Hf3O4 (space group #11)
functional: DFT (r2SCAN)
volume: 13.0 Å3/atom